{"formula": "triclinic C19H13ClN2", "sg": "P-1, No. 2", "xc": "r²SCAN+rVV10", "C 2p PDOS per atom integrated over occupied states": 2.8, "occupied C 2p band center relative to the valence band maximum [eV]": -5.19, "H 1s PDOS per atom integrated over occupied states": 0.7, "occupied H 1s band center relative to the valence band maximum [eV]": -6.11, "N 2p PDOS per atom integrated over occupied states": 3.4, "occupied N 2p band center relative to the valence band maximum [eV]": -4.76}
{"formula": "hexagonal SnBr2", "sg": "P63/m, No. 176", "xc": "r²SCAN+rVV10", "Sn 5s PDOS per atom integrated over occupied states": 1.9, "occupied Sn 5s band center relative to the valence band maximum [eV]": -4.70, "Sn 5p PDOS per atom integrated over occupied states": 1.5, "Br 4p PDOS per atom integrated over occupied states": 5.3, "occupied Br 4p band center relative to the valence band maximum [eV]": -1.98}